First-principles data

Formula; Space group; Method; Result
trigonal Ta3B2Si; P-3m1; PET-OMat-S (machine-learned potential); "unit cell volume 82.49 Å³; number of formula units Z 1"
rock-salt SiC; Fm-3m; r2SCAN; "unit cell volume 65.36 Å³; number of atoms in the cell 8"
AuCu; Pmma; HSE06; "unit cell volume 59.38 Å³; number of formula units Z 2; volume per atom 14.84 Å³"
cubic SnNi4GeO8; F-43m; PBE+U; "unit cell volume 609.8 Å³; number of formula units Z 4"
trigonal La4C; P3m1; r2SCAN; unit cell volume (Z = 1) 158.7 Å³
orthorhombic Ga4InAsSb4; Imm2; PBEsol; "unit cell volume 568.5 Å³; number of atoms in the cell 20"
rhombohedral AcNaTe2; R-3m; PBEsol; unit cell volume (hexagonal axes, 12 atoms) 427.5 Å³
cubic Ta2Ag2O7; Fd-3m; r2SCAN; "unit cell volume 1124 Å³; number of formula units Z 8; volume per atom 12.77 Å³"
IrCuZn4Si2; P-6m2; vdW-DF-cx; "unit cell volume 115.0 Å³; number of atoms in the cell 8"
rhombohedral Fe2MoHfSb2; R3m; PBEsol; "unit cell volume (hexagonal axes) 309.5 Å³; number of atoms in the cell 18"
tetragonal Cu4Ni; I4/m; r²SCAN+rVV10; unit cell volume (10 atoms) 110.5 Å³
hcp cobalt; -; MEAM (force field); unit cell volume (2 atoms) 22.10 Å³
tetragonal CoV2; I4/mcm; PET-OMat-S (machine-learned potential); "unit cell volume 152.1 Å³; number of formula units Z 4"
CaZn2Sb2; P-3m1; r2SCAN; unit cell volume (Z = 1) 127.8 Å³
Sc2MgSe4; R3m; PBEsol; "unit cell volume (hexagonal axes) 539.5 Å³; number of formula units Z 3"
monoclinic InCu5Ni6; P2/m; r2SCAN; unit cell volume (Z = 1) 139.0 Å³
Cs2MgBr4; I4/mmm; PBEsol; "unit cell volume 500.3 Å³; number of atoms in the cell 14"
Ru2CoPtAl4; P4/mmm; MACE-MPA-0 (machine-learned potential); "unit cell volume 106.7 Å³; number of atoms in the cell 8; volume per atom 13.34 Å³"
cubic AuV2Ti; F-43m; r2SCAN; "unit cell volume (Z = 4) 238.2 Å³; volume per atom 14.89 Å³"
rhombohedral InB4P5; R3m; PET-OMat-S (machine-learned potential); "unit cell volume (hexagonal axes) 432.1 Å³; number of atoms in the cell 30"
tetragonal TlCs2Cl5; I4mm; PBEsol; "unit cell volume 570.3 Å³; number of atoms in the cell 16"
orthorhombic Ni4PtRuSi6; Pmm2; PBEsol; "unit cell volume 145.6 Å³; number of atoms in the cell 12; volume per atom 12.13 Å³"
rhombohedral HgSi2O4; R-3m; HSE06; "unit cell volume (hexagonal axes) 2386 Å³; number of formula units Z 18; volume per atom 18.94 Å³"
cubic AlAgPtSc; F-43m; HSE06; unit cell volume (16 atoms) 268.1 Å³